{"formula": "Ti2GeSi", "sg": "Amm2", "case": "(001) surface, ending in Ti over Ge", "xc": "r2SCAN", "work function [eV]": 3.4}
{"formula": "monoclinic ZnCd3Mg2S6", "sg": "#10", "case": "[001] axis strained uniaxially by -2%", "xc": "PBEsol", "energy relative to the unstrained cell [meV/atom]": 2.500, "uniaxial stress, positive in tension [GPa]": -2.029}
{"formula": "tetragonal GaAlAg2Se4", "sg": "#82", "case": "(001) biaxial strain, ε = +1.6%", "xc": "PBEsol", "volume [Å³ per atom]": 24}
{"formula": "MoSn2S5Se", "sg": "Cm", "xc": "TM", "remark": "doubtful: it includes the strain energy of another functional's geometry", "formation energy [eV per atom]": -0.5}
{"formula": "cubic CdO(110)", "sg": "#223", "case": "8.8 Å slab", "xc": "LDA", "surface ionization energy [eV]": 5.9}
{"formula": "tetragonal AlIn2As2Sb", "sg": "#119", "case": "at p = 4.5 GPa", "xc": "PET-MAD-S 1.6 (machine-learned potential)", "mean lattice thermal conductivity at 300 K [W/(m K)]": 8.796, "lattice thermal conductivity across the c axis at 300 K [W/(m K)]": 10.14, "mean lattice thermal conductivity at 300 K with a single isotope of each element [W/(m K)]": 8.818}
{"formula": "monoclinic In2Li2SiSe6", "sg": "#9", "case": "In_Si, in the growth environment that most promotes this defect", "xc": "r²SCAN+rVV10 with HSE06 band edges", "formation energy with Fermi level at valence band top (charge +1) [eV]": 1.25, "formation energy with Fermi level at valence band top (charge 0) [eV]": 1.82, "formation energy with Fermi level at valence band top (charge -1) [eV]": 2.46}
{"formula": "La3AlC", "sg": "Pm-3m", "xc": "r2SCAN", "volume [Å³ per atom]": 28}
{"formula": "orthorhombic Pt3B(001)", "sg": "#44", "case": "3 Pt termination above B and, on the other side, B termination above 3 Pt", "xc": "r2SCAN", "mean surface energy [J/m²]": 1.38, "mean tensile surface stress averaged over directions [N/m]": 3.8}
{"formula": "triclinic Rb2Al2O9P2", "sg": "#2", "xc": "r2SCAN", "electrons per atom (filled shells, O 2p)": 5.1, "band centre from the valence band top (filled shells, O 2p) [eV]": -2.49}
{"formula": "YRu4Ge2", "sg": "P42/mnm", "case": "(110) surface", "xc": "RPBE", "adsorption energy of N by RPBE [eV]": -0.42}
{"formula": "triclinic Ta2La4Na2S11O", "sg": "#1", "case": "at p = 3 GPa", "xc": "PET-OMat-S (machine-learned potential)", "volume [Å³ per atom]": 22}
{"formula": "tetragonal SnTaLa", "sg": "#129", "xc": "r2SCAN", "remark": "metallic, and in good metals electrons carry most of the heat", "bulk over shear modulus": 2.07, "longitudinal sound speed [km/s]": 3.78, "transverse sound speed [km/s]": 2.05, "mean sound speed [km/s]": 2.28, "Debye temperature [K]": 228, "minimum lattice thermal conductivity [W/(m K)]": 0.49}
{"formula": "Ti5Nb3", "sg": "Pmm2", "xc": "r2SCAN", "resistivity times mean free path along worst axis [×10⁻¹⁶ Ω m²]": 27.2}
{"formula": "Pd2B(110) (Pnnm)/CdSe(10-10) (P6_3mc)", "xc": "r²SCAN+rVV10", "shortest distance across [Å]": 2.48, "interface dipole [eV]": -0.691}
{"formula": "cubic Ba2CmReO6", "sg": "#225", "xc": "r2SCAN", "sizes of spin moments (with spin-orbit coupling, Cm) [μB]": 6.04, "sizes of spin moments (with spin-orbit coupling, Re) [μB]": 0.83, "net spin moment (with spin-orbit coupling) [μB per formula unit]": 4.89}